At the r2SCAN meta-GGA level, NiPt [Fd-3m] shows a unit cell volume (32 atoms) of 425.6 Å³.
According to SG4, monoclinic Mg2LiInSe4 [#8] has a unit cell volume of 414.4 Å³, a number of atoms in the cell of 16 and a volume per atom of 25.90 Å³.
At the r2SCAN meta-GGA level, ZrGe2O6 [C2/c] shows a unit cell volume (Z = 4) of 511.6 Å³.
According to r2SCAN+U, cubic MgVO2 [#227] has a unit cell volume (64 atoms) of 619.5 Å³.
According to DFT (PBEsol), trigonal BaSr5N3H3 [#157] has a unit cell volume (Z = 1) of 232.7 Å³ and a volume per atom of 19.39 Å³.
At the r2SCAN meta-GGA level, HfTiPd14 [P4/mmm] shows a unit cell volume of 242.4 Å³, a number of atoms in the cell of 16 and a volume per atom of 15.15 Å³.
At the DFT (PBEsol) level, Ce2O2Te [P-3m1] shows a unit cell volume of 101.2 Å³ and a number of formula units Z of 1.
According to DFT (PBEsol), tetragonal Ta2Co3NiSi4 [#115] has a unit cell volume of 124.6 Å³ and a number of formula units Z of 1.
At the MS-B86bl level, tetragonal Ta2W2Ir [#139] shows a unit cell volume (Z = 2) of 162.3 Å³ and a volume per atom of 16.23 Å³.
According to r2SCAN meta-GGA, K2NaFeO2 [P42/mnm] has a unit cell volume (12 atoms) of 244.2 Å³.
At the rev-vdW-DF2 level, hexagonal BN [#187] shows a unit cell volume (4 atoms) of 35.36 Å³ and a volume per atom of 8.839 Å³.
At the DFT-LDA level, hexagonal AlBN2 [#187] shows a unit cell volume (4 atoms) of 47.33 Å³.
According to r2SCAN meta-GGA, orthorhombic Mn3Al2B2 [#65] has a unit cell volume (14 atoms) of 152.9 Å³ and a volume per atom of 10.92 Å³.
According to r2SCAN+rVV10, tetragonal PdIn2Se4 [#124] has a unit cell volume (Z = 2) of 360.5 Å³ and a volume per atom of 25.75 Å³.
At the B3LYP level, Cd11In(CN2)12 [C2/m] shows a unit cell volume (Z = 2) of 1334 Å³.
At the r2SCAN+rVV10 level, triclinic Rb2ZnSnCl6 [#1] shows a unit cell volume of 299.4 Å³ and a number of formula units Z of 1.